Calculated properties

With hybrid DFT (HSE06), we obtain for Ba4SbTe2I (Cmme, no. 67) a unit cell volume of 1419 Å³ and a number of formula units Z of 4.
Calculations on SiH (R-3m, no. 166) with r2SCAN+D3(BJ) yield a conventional cell volume (hexagonal axes, 12 atoms) of 188.9 Å³ and a volume per atom of 15.74 Å³.
With PBE+D2, we obtain for zirconium tetrachloride (P2/c, no. 13) a volume of the unit cell (10 atoms) of 282.3 Å³ and a volume per atom of 28.23 Å³.
With PET-OMat-S (machine-learned potential), we obtain for Sc5N3P2 (R-3m, no. 166) a volume of the conventional unit cell (hexagonal axes, 30 atoms) of 421.0 Å³.
Calculations on Ca3ReO6 (P2_1/c, no. 14) with DFT (r2SCAN) yield a cell volume of 255.4 Å³ and a number of formula units Z of 2.
Calculations on Nb2Pt2Ag3Pd5 (Cm, no. 8) with DFT-PBEsol yield a unit cell volume (24 atoms) of 370.4 Å³.
With PET-OMat-S+D3(BJ) (machine-learned potential), we obtain for NaLaTe2 (R-3m) a unit cell volume (hexagonal axes) of 396.0 Å³ and a number of formula units Z of 3.
With DFT (r2SCAN), we obtain for BaH2 (Pnma) a unit-cell volume of 222.0 Å³ and a number of atoms in the cell of 12.
Calculations on TaNb2WSe8 (Pmm2) with r2SCAN+D3(BJ)-ATM yield a unit-cell volume of 264.8 Å³ and a number of formula units Z of 1.
With DFT (LDA), we obtain for MoSeO4 (P2/m, no. 10) a unit-cell volume (Z = 1) of 67.79 Å³ and a volume per atom of 11.30 Å³.
With DFT-PBEsol, we obtain for SrLaCu2P2 (P-3m1, no. 164) a unit-cell volume (6 atoms) of 118.2 Å³.
Calculations on Zr2SiAsSeS (P-4m2) with DFT (LDA) yield a unit-cell volume (Z = 2) of 208.8 Å³.
With PBE+U, we obtain for Be3CoFe8O16 (P-4m2) a unit cell volume (Z = 1) of 278.6 Å³.
Calculations on YIF8 (P2_1, no. 4) with r2SCAN+rVV10 yield a conventional cell volume (20 atoms) of 315.6 Å³ and a volume per atom of 15.78 Å³.
Calculations on PbSiAs2 (I-42d, no. 122) with HSE06+D3 yield a cell volume of 373.6 Å³, a number of atoms in the cell of 16 and a volume per atom of 23.35 Å³.
Calculations on Mn3FeNi2 (P4/mmm, no. 123) with DFT-PBEsol yield a unit cell volume of 68.50 Å³ and a number of atoms in the cell of 6.